{"formula": "TaCuSi", "sg": "Imma", "xc": "DFT (r2SCAN)", "⟨ε_2^inter⟩ (800–2500 nm)": 37}
{"formula": "BiSe2Y3", "sg": "P-3m1, #164", "xc": "r2SCAN+rVV10", "E_F-referenced center of mass of the occupied Se 4p partial DOS [eV]": -5.25}